Simulation summary

compound & symmetry & method & spin magnetization [T] & measured \\
\hline
triclinic Ni$_7$Rh$_2$Pd & P$\bar{1}$ & r2SCAN+SOC & 0.75 & - \\
hcp Fe & P63/mmc & r2SCAN+SOC & 2.62 & Fe (Im-3m): saturation magnetisation = 2.15 T (purified) \\
tetragonal Co$_8$Zn & I4/mmm & r2SCAN+SOC & 1.68 & - \\